crystal  space group  theory  remark  result
LiBrF6  R-3m  DFT (PBEsol)  doubtful  unit cell volume (hexagonal axes, 24 atoms) 363.7 Å³
TlZn2I5  C2, no. 5  r2SCAN meta-GGA  -  unit cell volume (16 atoms) 661.9 Å³; volume per atom 41.37 Å³
K2Au4CdS4  Ibam, no. 72  PET-MAD-S 1.6 (machine-learned potential)  -  unit cell volume 1105 Å³; number of formula units Z 4
CaAgCuCl4  P2_1/c, no. 14  r2SCAN meta-GGA  -  unit cell volume (28 atoms) 684.3 Å³
NaCl-type HfC  -  DFT (PBE)  -  unit cell volume 101.0 Å³; number of atoms in the cell 8; volume per atom 12.62 Å³
SnCdTe2  R-3m, no. 166  DFT (PBE)  -  unit cell volume (hexagonal axes, 12 atoms) 365.3 Å³
GaIn2BBi4  P3m1  DFT (PBE)  -  unit cell volume 267.7 Å³; number of atoms in the cell 8
rock-salt LaS  Fm-3m  DFT (PBE)  -  unit cell volume 203.0 Å³; number of atoms in the cell 8